Task: estimate the HSE12s+SOC result for Rb$_{2}$LiRhBr$_{6}$ (P$\bar{3}$m1, No. 164).
Answer: calculated minimum direct energy gap 3.281 eV

Task: estimate the HSE06 hybrid DFT result for LiYPtSi (F-43m).
Answer: calculated minimum direct energy gap 1.783 eV

Q: What does CAM-B3LYP give for Cs1 F6 Li1 Pb1 (#149)?
A: The calculated minimum direct energy gap is 8.855 eV.

Q: What does r²SCAN+rVV10 give for a (001) slab of Cu$_{2}$HfS$_{2}$Se (C2/m, No. 12) (13.3 Å film)?
A: The calculated minimum direct energy gap is 0.887 eV.